DFT results

With r²SCAN with spin–orbit coupling, we obtain for monoclinic Cu2HgGeSeS3 (Cm, no. 8) (remark: The undoped crystal's own electrons and holes change the coefficient by 10 μV/K or more up to 10¹⁸ per cm³ at 300 K, up to 10¹⁹ at 600 K and up to 10²⁰ at 900 K, and the second set's often at heavier doping and lower temperature too. Those values, of which some even have their sign reversed, hang on the gap, and on giving electrons and holes the same relaxation time. r2SCAN usually makes a gap too narrow. HSE06 gives these bands a gap of 0.95 eV) a thermoelectric power of the undoped crystal along its lowest-resistivity direction at room temperature of -245 uV/K, a thermoelectric power of the undoped crystal along its lowest-resistivity direction at 600 K of -121 uV/K, a thermoelectric power of the undoped crystal along its lowest-resistivity direction at 900 K of -88 uV/K, a Seebeck coefficient S of the undoped material at room temperature along the axis of second-highest conductivity of -308 uV/K, a Seebeck coefficient S of the undoped material at 600 K along the axis of second-highest conductivity of -147 uV/K and a Seebeck coefficient S of the undoped material at 900 K along the axis of second-highest conductivity of -86 uV/K. With r²SCAN with spin–orbit coupling, we obtain for rhombohedral Ag2TiTeO6 (R3, no. 146) (remark: The undoped crystal's own electrons and holes change the coefficient by 10 μV/K or more up to 10¹⁸ per cm³ at 900 K, and the second set's often at heavier doping and lower temperature too. Those values hang on the gap, and on giving electrons and holes the same relaxation time. r2SCAN usually makes a gap too narrow. HSE06 gives these bands a gap of 2.41 eV) a Seebeck coefficient along a at zero doping and T = 900 K of -678 uV/K and an intrinsic c-axis thermopower at 900 K of 14 uV/K. Calculations on monoclinic Ba2Mg2As2O (C2/m, no. 12) with r²SCAN with spin–orbit coupling yield a Seebeck coefficient α at 900 K without doping of -519 uV/K. With r²SCAN with spin–orbit coupling, we obtain for cubic RhAsTe (P2_13, no. 198) (remark: The undoped crystal's own electrons and holes change the coefficient by 10 μV/K or more up to 10¹⁸ per cm³ at 600 K and up to 10¹⁹ at 900 K, and the second set's often at heavier doping and lower temperature too. Those values hang on the gap, and on giving electrons and holes the same relaxation time. r2SCAN usually makes a gap too narrow. HSE06 gives these bands a gap of 0.96 eV) a Seebeck coefficient α at 600 K without doping of 356 uV/K and a Seebeck coefficient α at 900 K without doping of 196 uV/K.